Simulation summary

Q: What does HSE06+D3 give for HfMo2O8 in P-3m1?
A: The calculated VBM–CBM gap is 4.88 eV.

Q: What does PBE0 give for substitutional magnesium on the silicon site complexed with substitutional zirconium on the silicon site (MgSi–ZrSi) in α-quartz SiO₂ in P3₂21, #154 (remark: Mg_Si–Zr_Si(0) has rearranged away from the named sites; the host may rearrange around Mg_Si–Zr_Si(0))?
A: The (0/2-) transition level above the valence band is 4.01 eV.

Q: What does r2SCAN+rVV10 give for CsTlI₄ in P2₁/c, #14?
A: The phonon contribution to the Helmholtz free energy (T = 50 K) is 7 meV atom⁻¹, the phonon contribution to the Helmholtz free energy (T = 100 K) is -7 meV atom⁻¹, the phonon contribution to the Helmholtz free energy (T = 200 K) is -52 meV atom⁻¹, the phonon contribution to the Helmholtz free energy (T = 298 K) is -110 meV atom⁻¹, the phonon contribution to the Helmholtz free energy (T = 600 K) is -330 meV atom⁻¹ and the phonon contribution to the Helmholtz free energy (T = 1000 K) is -682 meV atom⁻¹.

Q: What does r²SCAN give for Rh4Sn3Te in Pm?
A: The imaginary dielectric function ε_2 (interband only) at 3 eV is 15 and the imaginary dielectric function ε_2 (interband only) at 5 eV is 11.